Calculated properties

| compound | symmetry | functional | result |
|---|---|---|---|
| monoclinic GaCuSi2As4 | Pc | r2SCAN meta-GGA | cell volume V (16 atoms) 336.6 Å³; volume per atom 21.04 Å³ |
| rhombohedral GeSb2Te4 | R3m | DFT-LDA | cell volume V (hexagonal axes, Z = 3) 625.5 Å³ |